## RuP3O9 (P-1)
r²SCAN results
vib. entropy (100 K): 46 J/(mol K)
vib. entropy (200 K): 121 J/(mol K)
vib. entropy (298 K): 190 J/(mol K)
vib. entropy (600 K): 356 J/(mol K)
vib. entropy (1000 K): 503 J/(mol K)

## AuSn4 with 2/16 substitution of Sn atoms by Sb
r²SCAN results
volume change on formation from the elements: 1.02 %
formation energy (E_form): -0.0587 eV/atom
energy relative to competing phases: 0.052 eV/atom